First-principles data

When cubic Zr6PdAl [Pm-3] is calculated with PBEsol with the coupling to phonons, the Sommerfeld coefficient γ is 34.45 mJ/(mol K²). When NaPb6Sn [P4/mmm] is calculated with PBEsol with the coupling to phonons, the Sommerfeld coefficient γ is 16.27 mJ/(mol K²). We ran PBEsol with the coupling to phonons on CdPo [Fm-3m] and found that its Sommerfeld coefficient γ is 6.35 mJ/(mol K²). When hexagonal Mo2CuBe3 [P6_3/mmc] is calculated with PBEsol with the coupling to phonons, the Sommerfeld coefficient γ is 4.91 mJ/(mol K²). We ran PBEsol with the coupling to phonons on rhombohedral YNb4TcRu4 [R-3m] and found that its Sommerfeld coefficient γ is 44.63 mJ/(mol K²). We ran PBEsol with the coupling to phonons on hexagonal NaSn2 [P6/mmm] and found that its Sommerfeld coefficient γ is 4.42 mJ/(mol K²). We ran PBEsol with the coupling to phonons on orthorhombic Ra2Pd2Ag [Immm] and found that its Sommerfeld coefficient γ is 6.57 mJ/(mol K²). When tetragonal Ti3Ta2Sb [P4/mmm] is calculated with PBEsol with the coupling to phonons, the Sommerfeld coefficient γ is 24.41 mJ/(mol K²). When orthorhombic SrGa2Si [Cmcm] is calculated with PBEsol with the coupling to phonons, the Sommerfeld coefficient γ is 3.33 mJ/(mol K²). We ran PBEsol with the coupling to phonons on rhombohedral LaY [R-3m] and found that its Sommerfeld coefficient γ is 9.63 mJ/(mol K²). We ran PBEsol with the coupling to phonons on tetragonal SrPdN [P4_2/mmc] and found that its Sommerfeld coefficient γ is 2.99 mJ/(mol K²). We ran PBEsol with the coupling to phonons on orthorhombic BaTl3 [Cmcm] and found that its Sommerfeld coefficient γ is 8.97 mJ/(mol K²). When rhombohedral LaAgAl2 [R-3m] is calculated with PBEsol with the coupling to phonons, the Sommerfeld coefficient γ is 8.25 mJ/(mol K²). We ran PBEsol with the coupling to phonons on cubic Li2MgIn [Fm-3m] and found that its Sommerfeld coefficient γ is 4.00 mJ/(mol K²). We ran PBEsol with the coupling to phonons on MgAl2 [Immm] and found that its Sommerfeld coefficient γ is 4.29 mJ/(mol K²). When Ac2Cu2Se [R-3m] is calculated with PBEsol with the coupling to phonons, the Sommerfeld coefficient γ is 9.70 mJ/(mol K²). We ran PBEsol with the coupling to phonons on Nb3ReRu2 [P-3m1] and found that its Sommerfeld coefficient γ is 68.97 mJ/(mol K²). When tetragonal Sc2Os [I4/mmm] is calculated with PBEsol with the coupling to phonons, the Sommerfeld coefficient γ is 2.78 mJ/(mol K²). We ran PBEsol with the coupling to phonons on orthorhombic Mg3B4 [Immm] and found that its Sommerfeld coefficient γ is 3.68 mJ/(mol K²). We ran PBEsol with the coupling to phonons on trigonal Sr2C6P [P-3m1] and found that its Sommerfeld coefficient γ is 5.17 mJ/(mol K²). When trigonal RhCu2 [P-3m1] is calculated with PBEsol with the coupling to phonons, the Sommerfeld coefficient γ is 8.02 mJ/(mol K²). We ran PBEsol with the coupling to phonons on KCd2 [Imma] and found that its Sommerfeld coefficient γ is 6.05 mJ/(mol K²). When hexagonal PtTi3N2 [P6_3/mmc] is calculated with PBEsol with the coupling to phonons, the Sommerfeld coefficient γ is 8.58 mJ/(mol K²). We ran PBEsol with the coupling to phonons on tetragonal LaTcRuSi2 [I-4m2] and found that its Sommerfeld coefficient γ is 11.88 mJ/(mol K²).